Compound  Space group  Method  Result
tetragonal Sr$_2$CuO$_4$  No. 139  r2SCAN+DMFT at 600 K  magnetic ions' share of the states at the poorer edge of the gap by DMFT, taken as 0 if there is no gap or a wide band sets it 0.00 %
tetragonal Rb$_5$PdAuO$_2$  No. 123  r2SCAN+rVV10  colour CIELAB (L*) 37; colour CIELAB (a*) 11; colour CIELAB (b*) -3; colour CIELAB (C*) 12